crystal & symmetry & method & unit cell volume (20 atoms) [Å³] \\
\hline
HgTe5Zn4 & P2_1 & r2SCAN+rVV10 & 586.0 \\